DFT results

Fe₂O₉Sr₃Ti (No. 164) / DFT-r2SCAN / mean-field critical temperature 703 K / Weiss temperature θW 703 K / magnon energy bandwidth 202 meV
Pd₄TaV (No. 47) / DFT-r2SCAN / mean-field critical temperature 637 K / Weiss temperature θW -623 K / magnon energy bandwidth 199 meV
Mg3Mn5O4(BO3)4 (P1) / r2SCAN+U / mean-field critical temperature 165 K / Weiss temperature θW -37 K / magnon energy bandwidth 34 meV
La₃O₇W (No. 11) / DFT-r2SCAN / mean-field critical temperature 321 K / Weiss temperature θW -256 K / magnon energy bandwidth 286 meV / maximum magnon velocity v_max 170 km s⁻¹ / minimum magnon velocity v_min 8.2 km s⁻¹
Ba₂O₉V₃ (No. 4) / r2SCAN+U / mean-field critical temperature 9.5 K / Weiss temperature θW -9.4 K / magnon energy bandwidth 4.9 meV / maximum magnon velocity v_max 2.2 km s⁻¹
Cu₂Ge₄O₁₃Sc₂ (No. 11) / r2SCAN+U / mean-field critical temperature 55 K / Weiss temperature θW -53 K / magnon energy bandwidth 19 meV / maximum magnon velocity v_max 6.6 km s⁻¹
Ba2VH6 (Fm-3m) / DFT-r2SCAN / mean-field critical temperature 23 K / Weiss temperature θW -70 K / magnon energy bandwidth 8.1 meV / maximum magnon velocity v_max 5.0 km s⁻¹
Li₃MnO₆Ta (No. 5) / r2SCAN+U / mean-field critical temperature 12 K / Weiss temperature θW 12 K
Al₂NbV₂ (No. 12) / DFT-r2SCAN (remark: The state that began with all its spins parallel has lost its moments, and lies 3.5 meV per spin above this order in r2SCAN, which is far less than parallel spins do in the model. So its spins don't follow the model, and none of these values can be relied on) / mean-field critical temperature 184 K / Weiss temperature θW -299 K / magnon energy bandwidth 227 meV
Fe₄Si₄Ti₃ (No. 71) / DFT-r2SCAN (remark: With all its spins parallel, the crystal lies 8.9 meV per spin above this order in r2SCAN, which is far less than in the model. So its spins don't follow the model, and none of these values can be relied on) / mean-field critical temperature 891 K
Ba₂FeO₅Tl (No. 36) / DFT-r2SCAN / mean-field critical temperature 497 K / Weiss temperature θW -482 K / magnon energy bandwidth 54 meV / maximum magnon velocity v_max 29 km s⁻¹ / minimum magnon velocity v_min 0.66 km s⁻¹
CuO₇P₂Zn (No. 2) / r2SCAN+U / mean-field critical temperature 23 K / Weiss temperature θW -23 K / magnon energy bandwidth 12 meV / maximum magnon velocity v_max 8.5 km s⁻¹ / minimum magnon velocity v_min 0.08 km s⁻¹
C₂CaCrMn (No. 119) / DFT-r2SCAN / mean-field critical temperature 934 K / Weiss temperature θW 908 K / magnon energy bandwidth 433 meV
Cl₆NaNiRb₂ (No. 164) / DFT-r2SCAN / mean-field critical temperature 271 K / Weiss temperature θW 271 K
AgNa₄O₈Pd₃ (No. 12) / DFT-r2SCAN / mean-field critical temperature 100 K / Weiss temperature θW -85 K
InLaMnTe₃ (No. 63) / DFT-r2SCAN / mean-field critical temperature 140 K / Weiss temperature θW -193 K
Hf₃MnRu₂ (No. 123) / DFT-r2SCAN / mean-field critical temperature 1410 K / Weiss temperature θW 1310 K / magnon energy bandwidth 753 meV
CaIrO₆Sc (No. 163) / DFT-r2SCAN / mean-field critical temperature 182 K / Weiss temperature θW 182 K / magnon energy bandwidth 68 meV
Ca2MgRuO6 (C2/m) / DFT-r2SCAN / mean-field critical temperature 264 K / Weiss temperature θW 264 K / magnon energy bandwidth 115 meV
Ca₃Mo₂O₇ (No. 36) / DFT-r2SCAN / mean-field critical temperature 325 K / Weiss temperature θW -420 K / maximum magnon velocity v_max 34 km s⁻¹ / minimum magnon velocity v_min 6.4 km s⁻¹
Mn(SeO4)2 (C2/m) / r2SCAN+rVV10 / mean-field critical temperature 31 K / Weiss temperature θW -31 K / magnon energy bandwidth 5.4 meV / maximum magnon velocity v_max 3.8 km s⁻¹ / minimum magnon velocity v_min 0.45 km s⁻¹